formula	method	remark	result
cuprite Cu2O(110)/cubic GeTe(110) junction	r2SCAN+rVV10 with HSE06 band edges	-	valence band offset Ev(Cu2O) − Ev(GeTe) -0.594 eV; conduction band offset Ec(Cu2O) − Ec(GeTe) 1.08 eV
orthorhombic CaSc2O4(001)/cubic GaN(110) junction	r2SCAN+rVV10 with HSE06 band edges	-	valence band offset Ev(CaSc2O4) − Ev(GaN) -1.50 eV; conduction band offset Ec(CaSc2O4) − Ec(GaN) 0.697 eV
tetragonal SnO(001)/hexagonal ZnO(11-20) junction	r2SCAN+rVV10 with HSE06 band edges	-	valence band offset Ev(SnO) − Ev(ZnO) 1.67 eV; conduction band offset Ec(SnO) − Ec(ZnO) -0.61 eV
orthorhombic La4O4Se3(110)/cubic CdTe(110) junction	r2SCAN+rVV10 with HSE06 band edges	-	valence band offset Ev(La4O4Se3) − Ev(CdTe) -0.705 eV; conduction band offset Ec(La4O4Se3) − Ec(CdTe) 0.233 eV
tetragonal InGaSb2(100) [zincblende (110)]/cubic CdSe(110) junction	r2SCAN+rVV10 with HSE06 band edges	not checked against measurements	valence band offset Ev(InGaSb2) − Ev(CdSe) 1.49 eV; conduction band offset Ec(InGaSb2) − Ec(CdSe) 0.21 eV
monoclinic Al2O3(100)/spinel ZnCr2O4(100) junction	r2SCAN+rVV10 with HSE06 band edges	-	valence band offset Ev(Al2O3) − Ev(ZnCr2O4) 0.68 eV; conduction band offset Ec(Al2O3) − Ec(ZnCr2O4) 3.06 eV
cubic SrF2(111)/cubic Rb2PbCl6(111) junction	r2SCAN+rVV10 with HSE06 band edges	-	valence band offset Ev(SrF2) − Ev(Rb2PbCl6) -1.32 eV; conduction band offset Ec(SrF2) − Ec(Rb2PbCl6) 5.47 eV
tetragonal Dy2O2Te(101)/hexagonal MoSe2(0001) junction	r2SCAN+rVV10 with HSE06 band edges	4f levels left out	valence band offset Ev(Dy2O2Te) − Ev(MoSe2) 0.774 eV; conduction band offset Ec(Dy2O2Te) − Ec(MoSe2) 1.04 eV
tetragonal InGaP2(100) [zincblende (110)]/α-CaF2(110) junction	r2SCAN+rVV10 with HSE06 band edges	-	valence band offset Ev(InGaP2) − Ev(CaF2) 5.66 eV; conduction band offset Ec(InGaP2) − Ec(CaF2) -2.05 eV
orthorhombic Sc2S3(001)/B1 MgO(100) junction	r2SCAN+rVV10 with HSE06 band edges	-	valence band offset Ev(Sc2S3) − Ev(MgO) 1.86 eV; conduction band offset Ec(Sc2S3) − Ec(MgO) -2.90 eV
cubic BP(111)A/α-Li2O(111) junction, fit 2	r2SCAN+rVV10 with HSE06 band edges	-	valence band offset Ev(BP) − Ev(Li2O) 4.20 eV; conduction band offset Ec(BP) − Ec(Li2O) -0.519 eV
P-4m2 AlInP2(112) [zincblende (110)] on Fd-3m ZnGa2O4(110)	r2SCAN+rVV10 with HSE06 band edges	-	valence band offset Ev(AlInP2) − Ev(ZnGa2O4) 2.64 eV; conduction band offset Ec(AlInP2) − Ec(ZnGa2O4) 0.40 eV
Nowotny–Juza LiZnP(110)/orthorhombic SrGd2O4(001) junction	r2SCAN+rVV10 with HSE06 band edges	4f levels left out	valence band offset Ev(LiZnP) − Ev(SrGd2O4) 2.42 eV; conduction band offset Ec(LiZnP) − Ec(SrGd2O4) -0.817 eV
orthorhombic YFeO3(001)/orthorhombic LaGaO3(100) junction	r2SCAN+rVV10 with HSE06 band edges	-	valence band offset Ev(YFeO3) − Ev(LaGaO3) 1.13 eV; conduction band offset Ec(YFeO3) − Ec(LaGaO3) -0.748 eV
orthorhombic SrCO3(100)/orthorhombic SrCaSi(001) junction	r2SCAN+rVV10 with HSE06 band edges	-	valence band offset Ev(SrCO3) − Ev(SrCaSi) -4.62 eV; conduction band offset Ec(SrCO3) − Ec(SrCaSi) 0.94 eV
Pnnm OsSb2(010) on P63/mmc MoTe2(0001), fit 2	r2SCAN+rVV10 with HSE06 band edges	-	valence band offset Ev(OsSb2) − Ev(MoTe2) -0.207 eV; conduction band offset Ec(OsSb2) − Ec(MoTe2) -0.530 eV
cubic La2Hf2O7(110)/cubic LaP(100) junction	r2SCAN+rVV10 with HSE06 band edges	-	valence band offset Ev(La2Hf2O7) − Ev(LaP) -3.02 eV; conduction band offset Ec(La2Hf2O7) − Ec(LaP) 2.81 eV
tetragonal CuGaSe2(110)/tetragonal BaTiO3(110) junction	r2SCAN+rVV10 with HSE06 band edges	-	valence band offset Ev(CuGaSe2) − Ev(BaTiO3) 2.85 eV; conduction band offset Ec(CuGaSe2) − Ec(BaTiO3) 0.928 eV
cubic RbBr(100)/tetragonal Sr4P2O(001) junction	r2SCAN+rVV10 with HSE06 band edges	-	valence band offset Ev(RbBr) − Ev(Sr4P2O) -3.19 eV; conduction band offset Ec(RbBr) − Ec(Sr4P2O) 0.270 eV
B1 MgO(100)/orthorhombic MoO3(100) junction	r2SCAN+rVV10 with HSE06 band edges	-	valence band offset Ev(MgO) − Ev(MoO3) 1.91 eV; conduction band offset Ec(MgO) − Ec(MoO3) 5.40 eV
monoclinic MgGeO3(110)/trigonal SrMg2As2(0001) junction	r2SCAN+rVV10 with HSE06 band edges	-	valence band offset Ev(MgGeO3) − Ev(SrMg2As2) -4.09 eV; conduction band offset Ec(MgGeO3) − Ec(SrMg2As2) -1.36 eV
cubic pyrochlore Ca2Ta2O7(100)/orthorhombic Bi2TeO6(010) junction	r2SCAN+rVV10 with HSE06 band edges	-	valence band offset Ev(Ca2Ta2O7) − Ev(Bi2TeO6) 1.03 eV; conduction band offset Ec(Ca2Ta2O7) − Ec(Bi2TeO6) 1.78 eV
cubic Ar(110)/orthorhombic MoO3(100) junction	r2SCAN+rVV10 with HSE06 band edges	-	valence band offset Ev(Ar) − Ev(MoO3) -1.45 eV; conduction band offset Ec(Ar) − Ec(MoO3) 5.76 eV
B3 AlSb(110)/tetragonal CdZnTe2(112) [zincblende (110)] junction	r2SCAN+rVV10 with dielectric-dependent hybrid r2SCAN band edges	not checked against measurements	valence band offset Ev(AlSb) − Ev(CdZnTe2) 0.40 eV; conduction band offset Ec(AlSb) − Ec(CdZnTe2) 0.27 eV
orthorhombic AlInN2(100) [wurtzite (11-20)]/orthorhombic Sb2Se3(100) junction	r2SCAN+rVV10 with HSE06 band edges	-	valence band offset Ev(AlInN2) − Ev(Sb2Se3) -0.98 eV; conduction band offset Ec(AlInN2) − Ec(Sb2Se3) 0.19 eV
monoclinic NiWO4(120)/zinc-blende BN(110) junction	r2SCAN+rVV10 with HSE06 band edges	-	valence band offset Ev(NiWO4) − Ev(BN) -0.808 eV; conduction band offset Ec(NiWO4) − Ec(BN) -2.71 eV
tetragonal Ca4As2O(001)/tetragonal BPO4(100) junction	r2SCAN+rVV10 with HSE06 band edges	-	valence band offset Ev(Ca4As2O) − Ev(BPO4) 8.54 eV; conduction band offset Ec(Ca4As2O) − Ec(BPO4) 0.76 eV
cubic PbS(100)/cubic GaAs(110) junction	r2SCAN+rVV10 with HSE06 band edges	-	valence band offset Ev(PbS) − Ev(GaAs) 0.0140 eV
tetragonal ZnCN2(110)/hexagonal MnTe(11-20) junction	r2SCAN+rVV10 with HSE06 band edges	-	valence band offset Ev(ZnCN2) − Ev(MnTe) -2.09 eV; conduction band offset Ec(ZnCN2) − Ec(MnTe) 1.76 eV
orthorhombic Sr2Ta2O7(010)/tetragonal Tb2O2Te(103) junction	r2SCAN+rVV10 with HSE06 band edges	4f levels left out	valence band offset Ev(Sr2Ta2O7) − Ev(Tb2O2Te) -3.88 eV; conduction band offset Ec(Sr2Ta2O7) − Ec(Tb2O2Te) -1.29 eV
cubic SrF2(111)/monoclinic AlNbO4(001) junction	r2SCAN+rVV10 with HSE06 band edges	-	valence band offset Ev(SrF2) − Ev(AlNbO4) -1.86 eV; conduction band offset Ec(SrF2) − Ec(AlNbO4) 2.10 eV
I4/mmm La2O2Te(103) on Amm2 KNbO3(010)	r2SCAN+rVV10 with HSE06 band edges	-	valence band offset Ev(La2O2Te) − Ev(KNbO3) 2.72 eV; conduction band offset Ec(La2O2Te) − Ec(KNbO3) 2.05 eV